We ran DFT (LDA) on cubic Al2Rh (space group Fm-3m) and found that its DOS within ~0.4 eV of E_F is 0.452 states/eV per atom.
When rhombohedral Cu3Ag4 (space group R3m) is calculated with r²SCAN+D3(BJ), the DOS within ~0.4 eV of E_F is 0.258 states/eV per atom.
We ran DFT (LDA) on rhombohedral Al8Mn5 (space group R3m) and found that its DOS within ~0.4 eV of E_F is 0.730 states/eV per atom.
When tetragonal Nb4Ta (space group I4/m) is calculated with r²SCAN+SOC, the DOS within ~0.4 eV of E_F is 1.364 states/eV per atom.
When tetragonal In4AuNi (space group P4/mmm) is calculated with vdW-DF-cx (remark: doubtful), the DOS within ~0.4 eV of E_F is 0.415 states/eV per atom.
When orthorhombic Ni3Co3GeSi5 (space group Pmm2) is calculated with DFT-PBEsol, the DOS within ~0.4 eV of E_F is 0.419 states/eV per atom, the spin polarization P close to the Fermi level is -20.26 % and the maximum atom-resolved spin moment is 0.468 Bohr magnetons.
When orthorhombic ReTiTe4 (space group Pmmn) is calculated with vdW-DF-cx, the DOS within ~0.4 eV of E_F is 0.502 states/eV per atom.
When a neutral Pt vacancy (4-fold site) in Ca2RhPt3Sn4 (space group P-4m2) (30-atom cell) is calculated with DFT (r2SCAN), the DOS within ~0.4 eV of E_F is 0.438 states/eV per atom.
We ran r²SCAN+rVV10 on Zr substituting for Hf in HfNbTi3C5 (space group I4mm) (1 in 5) and found that its DOS within ~0.4 eV of E_F is 0.211 states/eV per atom.
We ran DFT-PBEsol on a neutral missing Ti atom (v_Ti) in rhombohedral Nb3TiC3 (space group R3m) (28-atom supercell) and found that its DOS within ~0.4 eV of E_F is 0.485 states/eV per atom.
We ran DFT (LDA) on orthorhombic AlTi5 (space group Cmmm) and found that its DOS within ~0.4 eV of E_F is 1.315 states/eV per atom.
We ran DFT (r2SCAN) on Pd substituting for Hf in Hf2S (space group P63/mmc) (3.57% Pd) and found that its DOS within ~0.4 eV of E_F is 0.381 states/eV per atom.